| Compound | Space group | System | Functional | Energy difference ΔE with respect to the unstrained lattice [meV atom⁻¹] | σ_uniaxial (tensile > 0) [GPa] |
|---|---|---|---|---|---|
| BiRuO3 | R3c | -1.5% uniaxial strain along [0001] | MACE-MPA-0 (machine-learned potential) | 0.638 | -1.106 |